{"formula": "film of Rh2P (110) on LaAsTe (100)", "xc": "r²SCAN+rVV10", "remark": "this method failed a lab check: work of separation", "work of separation [J/m²]": 1.65}